PBEsol+D3(BJ) gives cadmium chloride (CdCl2) (P-4m2, #115) a volume of the unit cell (Z = 1) of 77.60 Å³ and a volume per atom of 25.87 Å³.

MACE-MPA-0 (machine-learned potential) gives barium strontium tin oxide (BaSr2SnO) (P4/mmm, #123) a volume of the unit cell of 148.2 Å³, a number of formula units Z of 1 and a volume per atom of 29.64 Å³.

r2SCAN gives silver scandium selenide (AgScSe2) (P212121, #19) a volume of the unit cell of 357.3 Å³, a number of formula units Z of 4 and a volume per atom of 22.33 Å³.

r2SCAN gives Na2Ca2Nb6W3Te3O36 (P-3m1) a volume of the unit cell of 697.3 Å³, a number of formula units Z of 1 and a volume per atom of 13.41 Å³.

r2SCAN+U predicts that Cu2NiPaO6 (C2/c) has a volume of the unit cell of 439.2 Å³, a number of atoms in the cell of 40 and a volume per atom of 10.98 Å³.

r2SCAN predicts that V6MoFe intermetallic (P4/mmm, #123) has a volume of the unit cell of 105.8 Å³, a number of formula units Z of 1 and a volume per atom of 13.22 Å³.

PET-OMat-S (machine-learned potential) predicts that Rb2Te (Fm-3m) has a volume of the unit cell of 636.8 Å³, a number of atoms in the cell of 12 and a volume per atom of 53.07 Å³.

PBE predicts that Sr4Pb3 intermetallic (I-43d, #220) (remark: doubtful) has a volume of the unit cell of 1089 Å³, a number of atoms in the cell of 28 and a volume per atom of 38.88 Å³.

WC gives α-SnTe a volume of the unit cell (hexagonal axes) of 187.4 Å³ and a number of atoms in the cell of 6.

optB88-vdW predicts that rock-salt GdN has a volume of the unit cell of 123.4 Å³, a number of formula units Z of 4 and a volume per atom of 15.42 Å³.

HSE06 gives KLaSSe (R3m, #160) a volume of the unit cell (hexagonal axes, Z = 3) of 369.1 Å³ and a volume per atom of 30.76 Å³.

r2SCAN predicts that GdGaAl22Ge6O48 (P1, #1) has a volume of the unit cell (Z = 1) of 780.0 Å³.

r2SCAN gives molybdenum carbide (Mo6C5) (C2/m, #12) a volume of the unit cell of 251.2 Å³ and a number of atoms in the cell of 22.

BLYP predicts that LiClO4 (Pnma, #62) has a volume of the unit cell (24 atoms) of 317.0 Å³.

PET-OMat-S (machine-learned potential) gives In4Al4AsN7 (P3m1) a volume of the unit cell (Z = 1) of 233.6 Å³ and a volume per atom of 14.60 Å³.

r2SCAN gives SrGa2GeSiO8 (P-1, #2) a volume of the unit cell of 755.6 Å³ and a number of atoms in the cell of 52.

r2SCAN+rVV10 predicts that RbMnCrTe2 (I-4m2) has a volume of the unit cell (Z = 2) of 291.8 Å³ and a volume per atom of 29.18 Å³.

LC-ωPBE gives lithium aluminum telluride (LiAlTe2) (P3m1, #156) a volume of the unit cell (4 atoms) of 100.7 Å³.

vdW-DF3-opt2 predicts that LiHg2AlSe4 (I-4) has a volume of the unit cell of 417.3 Å³ and a number of formula units Z of 2.

r2SCAN predicts that calcium thorium hafnium oxide (Ca2ThHfO6) (P21/c, #14) has a volume of the unit cell (20 atoms) of 283.2 Å³ and a volume per atom of 14.16 Å³.

PET-OMAD-S (machine-learned potential) predicts that copper indium gold sulfide (Cu6InAuS4) (R-3, #148) has a volume of the unit cell (hexagonal axes, 36 atoms) of 559.2 Å³.

MACE-MPA-0 (machine-learned potential) predicts that strontium calcium mercury germanide (Sr3CaHg2Ge2) (P-4m2, #115) has a volume of the unit cell of 234.1 Å³ and a number of atoms in the cell of 8.

PET-OMat-S+D3(BJ) (machine-learned potential) gives CdGaAsSe (R3m) a volume of the unit cell (hexagonal axes, 12 atoms) of 306.8 Å³ and a volume per atom of 25.57 Å³.

PBEsol predicts that cadmium mercury magnesium telluride (CdHg3MgTe5) (R3m, #160) has a volume of the unit cell (hexagonal axes) of 1029 Å³ and a number of formula units Z of 3.

r2SCAN gives sulvanite-type Cu3TaS4 a volume of the unit cell (8 atoms) of 165.8 Å³.

r2SCAN predicts that La2Rh4FeBi3 intermetallic (P-4m2, #115) (remark: not the ground state) has a volume of the unit cell (10 atoms) of 221.2 Å³.

PET-OMat-S (machine-learned potential) predicts that barium scandium tin oxide (Ba2ScSnO6) (Fm-3m, #225) has a volume of the unit cell of 595.0 Å³ and a number of atoms in the cell of 40.

PBE predicts that Ge3Sn (P-4m2, #115) has a volume of the unit cell of 107.6 Å³, a number of formula units Z of 1 and a volume per atom of 26.89 Å³.

B3LYP gives rock-salt TiN a volume of the unit cell of 76.64 Å³ and a number of atoms in the cell of 8.

r2SCAN gives niobium manganese iron antimonide (Nb3MnFe4Sb4) (P-43m, #215) a volume of the unit cell of 208.8 Å³ and a number of atoms in the cell of 12.

r2SCAN predicts that SiPO3N (P1, #1) has a volume of the unit cell of 81.30 Å³ and a number of formula units Z of 1.

EAM (force field) gives 3C-Ag a volume of the unit cell of 68.42 Å³ and a number of atoms in the cell of 4.